DFT results

At the PBEsol+DMFT level, the (010) surface of CoNi2Se4 [C2/m] (5.4 Å film) shows an electronic specific heat coefficient of 6.125 mJ/(mol K²). According to DFT-r2SCAN, B2 C3 Tb2 [Cmmm] has a distance to the convex hull of 120 meV per atom, a D(E$_F$) of 0.14 per eV per atom, a band-structure Sommerfeld coefficient γ$_{band}$ of 2.24 mJ/(mol K²) and a crystallographic density D$_x$ of 7.52 g/cm^3.